DFT results

At the DFT (PBEsol) level, Cs2H2SSe in P-1 (at 1.5 GPa) shows an E_onset (α = 10 μm⁻¹) of 3.784 eV, a reflectance (589 nm) of 13.92 %, a 589 nm refractive index of 2.190, an extinction coefficient κ (λ = 589 nm) of 0.000, a 193 nm refractive index of 2.174 and an extinction coefficient κ (λ = 193 nm) of 1.121.
According to rev-vdW-DF2, Al2SeSCl2 in Pm (-1.2% uniaxial strain along [010]) has an E_onset (α = 10 μm⁻¹) of 4.247 eV, a reflectance (589 nm) of 14.53 %, a 589 nm refractive index of 2.232, an extinction coefficient κ (λ = 589 nm) of 0.000, a 193 nm refractive index of 1.969 and an extinction coefficient κ (λ = 193 nm) of 1.516.
At the DFT (PBEsol) level, Ca2ZnCdP2 in Cm (1 + 1 superlattice) shows an E_onset (α = 10 μm⁻¹) of 1.807 eV, a reflectance (589 nm) of 46.23 %, a 589 nm refractive index of 4.736, an extinction coefficient κ (λ = 589 nm) of 1.527, a 193 nm refractive index of 1.128 and an extinction coefficient κ (λ = 193 nm) of 1.764.
According to PBEsol+D3, AlBiSe in Pnma has an E_onset (α = 10 μm⁻¹) of 1.894 eV, a reflectance (589 nm) of 41.73 %, a 193 nm refractive index of 1.292 and an extinction coefficient κ (λ = 193 nm) of 2.068.
According to HSE06 hybrid DFT, BaSc4O7 in Pmn21 (on the lattice of BaGa4O7) has an E_onset (α = 10 μm⁻¹) of 6.374 eV, a reflectance (589 nm) of 10.01 %, a 589 nm refractive index of 1.926, an extinction coefficient κ (λ = 589 nm) of 0.000, a 193 nm refractive index of 2.640 and an extinction coefficient κ (λ = 193 nm) of 0.178.
At the GW (G0W0 from r2SCAN) level, CuNbO3 in P21/c (-2% biaxial strain in the (001) plane) shows an E_onset (α = 10 μm⁻¹) of 1.937 eV, a reflectance (589 nm) of 32.26 %, a 589 nm refractive index of 3.472, an extinction coefficient κ (λ = 589 nm) of 0.709, a 193 nm refractive index of 2.454 and an extinction coefficient κ (λ = 193 nm) of 1.374.
According to r2SCAN meta-GGA, Li9NSe3 in Pm-3m has an E_onset (α = 10 μm⁻¹) of 4.277 eV, a reflectance (589 nm) of 14.85 %, a 589 nm refractive index of 2.254, an extinction coefficient κ (λ = 589 nm) of 0.000, a 193 nm refractive index of 2.204 and an extinction coefficient κ (λ = 193 nm) of 1.722.
According to r2SCAN meta-GGA, AlVO4 in I41/amd has an E_onset (α = 10 μm⁻¹) of 3.453 eV, a reflectance (589 nm) of 16.37 %, a 589 nm refractive index of 2.359, an extinction coefficient κ (λ = 589 nm) of 0.000, a 193 nm refractive index of 1.558 and an extinction coefficient κ (λ = 193 nm) of 0.861.
At the evGW0@r2SCAN level, Be2TeO in Cmmm shows an E_onset (α = 10 μm⁻¹) of 4.587 eV, a reflectance (589 nm) of 18.59 %, a 589 nm refractive index of 2.513, an extinction coefficient κ (λ = 589 nm) of 0.077, a 193 nm refractive index of 3.090 and an extinction coefficient κ (λ = 193 nm) of 1.653.
According to rev-vdW-DF2, tetrafluorogermane in I-43m (at 2 GPa) has an E_onset (α = 10 μm⁻¹) of 5.571 eV, a reflectance (589 nm) of 3.988 %, a 589 nm refractive index of 1.499, an extinction coefficient κ (λ = 589 nm) of 0.000, a 193 nm refractive index of 1.694 and an extinction coefficient κ (λ = 193 nm) of 0.305.